Computed values

r2SCAN gives ErYO<sub>2</sub>CN<sub>2</sub> (P3m1) a cell volume V (7 atoms) of 95.62 Å³.
r2SCAN predicts that T2-Ta5B2Si (I4/mcm) has a cell volume V of 447.3 Å³ and a number of atoms in the cell of 32.